## 2H-WS2 (P63/mmc)
GFN1-xTB (tight binding) results
remark: doubtful: it relaxed to a cell whose proportions differ from the given one's by over 8%
unit cell volume: 102.5 Å³
number of atoms in the cell: 6
volume per atom: 17.08 Å³

## orthorhombic Ni3IrCo4 (C222, no. 21)
r²SCAN results
volume of the conventional unit cell (Z = 2): 180.1 Å³

## wurtzite zinc sulphide (P63mc, no. 186)
GGA-PBEsol results
conventional cell volume (4 atoms): 77.07 Å³

## L12 PdCu3 (Pm-3m)
GGA-PBE results
unit cell volume (4 atoms): 51.50 Å³

## cubic Sc2RuCu (Fm-3m, no. 225)
r²SCAN results
unit cell volume: 264.5 Å³
number of atoms in the cell: 16
volume per atom: 16.53 Å³

## hexagonal ZrSe (P63/mmc, no. 194)
PET-OMat-S (machine-learned potential) results
cell volume V (4 atoms): 79.89 Å³

## cubic Mo3Co (Pm-3n, no. 223)
EAM (force field) results
cell volume V (Z = 2): 122.7 Å³

## rhombohedral CdHfN2 (R-3m, no. 166)
HSE06 results
cell volume (hexagonal axes): 150.8 Å³
number of formula units Z: 3
volume per atom: 12.56 Å³

## Ac5BiS4 (I4/m)
r²SCAN+rVV10 results
volume of the conventional unit cell (Z = 2): 611.4 Å³
volume per atom: 30.57 Å³

## tetragonal YScN2 (P4/mmm, no. 123)
PET-OMat-S (machine-learned potential) results
volume of the conventional unit cell (4 atoms): 52.93 Å³

## GaAl3Sb2As2 (R3m)
rSCAN results
volume of the unit cell (hexagonal axes): 626.9 Å³
number of formula units Z: 3
volume per atom: 26.12 Å³

## Ir2InPb (P4/mmm)
HSE06 results
volume of the unit cell: 70.66 Å³
number of atoms in the cell: 4

## zincblende magnesium telluride
GGA-PBE results
unit cell volume (Z = 4): 275.5 Å³

## CaBrCl (Cmmm)
GGA-PBE results
unit-cell volume: 380.6 Å³
number of formula units Z: 4
volume per atom: 31.72 Å³

## IrGe4As3 (P1)
r²SCAN+rVV10 results
volume of the unit cell: 317.0 Å³
number of atoms in the cell: 16

## tetragonal La6AlAs (P4/mmm, no. 123)
GGA-PBE results
unit cell volume (Z = 1): 238.9 Å³